Calculated properties

At the HSE06 level, ordered Al0.4Sc0.6N (space group C2/m) shows a ⟨d⟩ from the Al site to its 6 NNs of 2.117 Å.